Computed values

DD-RSH-CAM run on Hg2GeO4 (Fddd), interstitial H finished: transition level above valence band (+1/0) = 3.13 eV, transition level below conduction band (+1/0) = 0.04 eV
HSE run on perovskite LaO3Y, oxygen vacancy defect (Vac_O), 8d site (0.19, 0.57, 0.69) (remark: further charges may be stable) finished: transition level above valence band (-1/-2) = 5.56 eV, transition level below conduction band (-1/-2) = 0.77 eV
DD-RSH-CAM run on MgSO4·H2O (C2/c), Li on Mg's site (remark: further charges may be stable) finished: transition level above valence band (0/-1) = 2.89 eV, transition level below conduction band (0/-1) = 7.91 eV
DD-RSH-CAM run on Sr2InTaO6 (C2/m), Sn on In's site finished: transition level above valence band (+1/-1) = 5.49 eV, transition level below conduction band (+1/-1) = 1.61 eV
r2SCAN with HSE06 band edges run on chalcopyrite-type CuN2P, manganese incorporated on the copper sublattice (Mn_Cu) finished: transition level above valence band (+1/0) = 2.97 eV, transition level below conduction band (+1/0) = 0.31 eV
HSE run on Mo2RuSe4 (P-1), iodine incorporated on the selenium sublattice (I_Se), lattice site 2i, frac. coords [0.28, 0.79, 0.78] finished: transition level above valence band (+1/0) = 0.88 eV, transition level below conduction band (+1/0) = 0.03 eV
HSE run on ZnBeSe2 (I-42d), V on Zn's site finished: transition level above valence band (+1/0) = 1.24 eV, transition level below conduction band (+1/0) = 2.37 eV, transition level above valence band (0/-1) = 3.20 eV, transition level below conduction band (0/-1) = 0.41 eV
DD-RSH-CAM run on S3SnSr (Pnma), interstitial hydrogen atom (H_i) (remark: further charges may be stable) finished: transition level above valence band (+1/0) = 1.87 eV, transition level below conduction band (+1/0) = 0.06 eV, transition level above valence band (0/-1) = 1.88 eV, transition level below conduction band (0/-1) = 0.05 eV
r2SCAN+rVV10 with HSE06 band edges run on As3BrHg2 (C2/c), oxygen incorporated on the bromine sublattice (O_Br) finished: transition level above valence band (+1/-1) = 1.05 eV, transition level below conduction band (+1/-1) = 0.41 eV
HSE run on ringwoodite (Mg2O4Si), silicon-on-magnesium antisite defect (Si_Mg) finished: transition level above valence band (+2/0) = 5.02 eV, transition level below conduction band (+2/0) = 1.96 eV, transition level above valence band (0/-1) = 6.69 eV, transition level below conduction band (0/-1) = 0.29 eV
r2SCAN with HSE06 band edges run on Sc2In4O9 (P-3c1), O vacancy, site 12g at 0.04 0.36 0.92 (remark: further charges may be stable) finished: transition level above valence band (+2/+1) = 2.65 eV, transition level below conduction band (+2/+1) = 1.36 eV, transition level above valence band (+1/0) = 2.77 eV, transition level below conduction band (+1/0) = 1.24 eV
HSE run on SrZn2(AsO4)2 (P21/c), O vacancy, site 4e at 0.06 0.63 0.62 (remark: further charges may be stable) finished: transition level above valence band (+2/0) = 1.89 eV, transition level below conduction band (+2/0) = 3.19 eV
r2SCAN+rVV10 with HSE06 band edges run on chalcopyrite Sb2SiZn, aluminum incorporated on the zinc sublattice (Al_Zn) finished: transition level above valence band (+1/0) = 1.16 eV, transition level below conduction band (+1/0) = 0.01 eV
r2SCAN+rVV10 with HSE06 band edges run on BaCuTe3Y (Cmcm), nitrogen incorporated on the tellurium sublattice (N_Te), on the 4c site with fractional coordinates (0, 0.93, 0.25) finished: transition level above valence band (0/-1) = 0.02 eV, transition level below conduction band (0/-1) = 1.14 eV
r2SCAN+rVV10 with HSE06 band edges run on Cd4MgSe5 (I-4), neodymium incorporated on the cadmium sublattice (Nd_Cd) (remark: 4f levels left out) finished: transition level above valence band (+1/0) = 1.92 eV, transition level below conduction band (+1/0) = 0.02 eV
r2SCAN+rVV10 with HSE06 band edges run on BaSb2Se4 (P21/c), tellurium incorporated on the antimony sublattice (Te_Sb), 4e site (0.01, 0.51, 0.36) finished: transition level above valence band (+1/-1) = 0.91 eV, transition level below conduction band (+1/-1) = 0.74 eV
HSE run on GeS3Si (P21/c), vanadium incorporated on the germanium sublattice finished: transition level above valence band (+1/0) = 0.63 eV, transition level below conduction band (+1/0) = 2.27 eV, transition level above valence band (0/-2) = 2.41 eV, transition level below conduction band (0/-2) = 0.49 eV
HSE run on 3C-CSi, molybdenum incorporated on the silicon sublattice (Mo_Si) finished: transition level above valence band (+2/+1) = 0.67 eV, transition level below conduction band (+2/+1) = 1.56 eV, transition level above valence band (+1/0) = 1.29 eV, transition level below conduction band (+1/0) = 0.94 eV
DD-RSH-CAM run on Al2S4Zn (Fd-3m), sulfur-on-zinc antisite defect (S_Zn) finished: transition level above valence band (+2/+1) = 0.85 eV, transition level below conduction band (+2/+1) = 3.01 eV, transition level above valence band (+1/0) = 0.94 eV, transition level below conduction band (+1/0) = 2.92 eV, transition level above valence band (0/-1) = 2.34 eV, transition level below conduction band (0/-1) = 1.52 eV
r2SCAN with HSE06 band edges run on zinc-blende CdS (F-43m), interstitial hydrogen atom (H_i) (remark: further charges may be stable) finished: transition level above valence band (+1/-1) = 2.04 eV, transition level below conduction band (+1/-1) = 0.07 eV
r2SCAN with HSE06 band edges run on delafossite CuInO2 (R-3m), interstitial In (remark: further charges may be stable) finished: transition level above valence band (+2/+1) = 0.47 eV, transition level below conduction band (+2/+1) = 1.22 eV
r2SCAN with HSE06 band edges run on B2Cu2S3Se (C2), sulfur-on-boron antisite defect (S_B) (remark: further charges may be stable) finished: transition level above valence band (-1/-2) = 1.76 eV, transition level below conduction band (-1/-2) = 0.81 eV, transition level above valence band (-2/-3) = 2.27 eV, transition level below conduction band (-2/-3) = 0.30 eV
r²SCAN run on zinc-blende GaAs (F-43m), O on As's site next to Si on As's site (remark: the host may rearrange around O_As–Si_As(-2)) finished: transition level above valence band (0/-2) = 0.98 eV
r2SCAN+rVV10 with HSE06 band edges run on Ga2S2Te (I41md), nickel incorporated on the gallium sublattice (Ni_Ga) finished: transition level above valence band (0/-1) = 0.82 eV, transition level below conduction band (0/-1) = 2.19 eV, transition level above valence band (-1/-2) = 2.42 eV, transition level below conduction band (-1/-2) = 0.60 eV